Calculated properties

Bi4Te4SeS in P2/m | r2SCAN+D3(BJ) | cell volume V: 324.0 Å³ | number of formula units Z: 1